Computed values

PET-MAD-S 1.6 (machine-learned potential) run on monoclinic Au₄AgSb in C2/m, no. 12 (remark: doubtful: it relaxed to a cell whose proportions differ from the given one's by over 8%) finished: conventional cell volume = 228.3 Å³, number of formula units Z = 2
DFT-r2SCAN run on beta-nickel sulphide finished: unit cell volume (hexagonal axes) = 251.1 Å³, number of formula units Z = 9
PET-OMAD-S (machine-learned potential) run on orthorhombic Nb₃HfO₈ in Pmmm, no. 47 finished: unit cell volume = 142.7 Å³, number of atoms in the cell = 12
DFT-r2SCAN run on orthorhombic BiAlO₃ in Pcca, no. 54 finished: volume of the conventional unit cell (Z = 4) = 266.9 Å³
DFT-PBEsol run on La2Au4Zn2AlGa in C222 finished: cell volume V = 409.7 Å³, number of formula units Z = 2, volume per atom = 20.49 Å³
DFT-PBEsol run on orthorhombic LaO₃ in Cmcm, no. 63 finished: cell volume V = 209.1 Å³, number of formula units Z = 4
rev-vdW-DF2 run on tetragonal P₂Te in P4/nmm, no. 129 finished: volume of the conventional unit cell = 130.9 Å³, number of atoms in the cell = 6
DFT-r2SCAN run on orthorhombic K₂PdAs₂ in Cmcm, no. 63 finished: volume of the conventional unit cell (Z = 4) = 565.5 Å³